DFT-r2SCAN predicts that Zr4FeAu (space group P4/mcc) has a states at Fermi level with spin-orbit coupling of 0.66 per eV per atom.
DFT-r2SCAN predicts that tetragonal U₆Co (space group I4/mcm) has a states at Fermi level with spin-orbit coupling of 1.80 per eV per atom.
DFT-r2SCAN predicts that orthorhombic Ba₃PtAu (space group Cmmm) has a states at Fermi level with spin-orbit coupling of 0.69 per eV per atom.
DFT-r2SCAN gives trigonal Ba₁₄Ir₃Au₆ (space group P3m1) a states at Fermi level with spin-orbit coupling of 0.61 per eV per atom.
DFT-r2SCAN gives monoclinic Sc₄Sb₃ (space group C2/m) a states at Fermi level with spin-orbit coupling of 0.59 per eV per atom.
DFT-r2SCAN predicts that orthorhombic Ti₁₂Al₃Sn (space group Pmmm) has a states at Fermi level with spin-orbit coupling of 1.02 per eV per atom.
DFT-r2SCAN gives SrCaPtAg (space group Amm2) a states at Fermi level with spin-orbit coupling of 0.40 per eV per atom.
r2SCAN+rVV10 predicts that monoclinic BiGeTe₃ (space group P2₁/m) has a states at Fermi level with spin-orbit coupling of 0.35 per eV per atom.
DFT-r2SCAN predicts that tetragonal La₂TaRh₃Ge₄ (space group P4̄m2) has a states at Fermi level with spin-orbit coupling of 0.65 per eV per atom.
DFT-r2SCAN gives Ba2Ni2US5 (space group C2/m) a states at Fermi level with spin-orbit coupling of 0.25 per eV per atom.
DFT-r2SCAN predicts that PtAgAu4 (space group Cmc21) has a states at Fermi level with spin-orbit coupling of 0.36 per eV per atom.
r2SCAN+rVV10 gives EuI2F (space group P63/mmc) a states at Fermi level with spin-orbit coupling of 1.34 per eV per atom.